Calculated properties

- Ba5Cr2O7 (Immm): DFT (r2SCAN) unit cell volume (28 atoms) 500.6 Å³
- RuSi2 (Fm-3m): DFT-PBE unit cell volume (12 atoms) 184.2 Å³